Computed values

- CaSbF5 (Cc): r2SCAN meta-GGA nearest neighbours (Sb–F) 1.99 Å, nearest neighbours (Ca–F) 2.23 Å
- GaGeO3 (P-31m), -3.6% [11-20] uniaxial strain, lateral dimensions fixed: r2SCAN meta-GGA energy relative to the unstrained cell 15.26 meV/atom, uniaxial stress, positive in tension -11.15 GPa
- Ni3Cu2Ga8 (Cmmm): r2SCAN meta-GGA interband ε2 (0.5 eV) 99, interband ε2 (0.75 eV) 61, interband ε2 (1 eV) 36, interband ε2 (1.25 eV) 22, interband ε2 (1.5 eV) 17, interband ε2 (2 eV) 15
- BaMgPd (Pnma): r2SCAN meta-GGA unscreened plasma energy of free electrons 3.22 eV, least unscreened plasma energy over polarisations 2.94 eV, lowest plasmon 6.92 eV, plasmonic quality −ε1/ε2 at 633 nm 0.52, sunlight absorbed by an opaque piece 41 %, daylight through a 10 nm film 41 %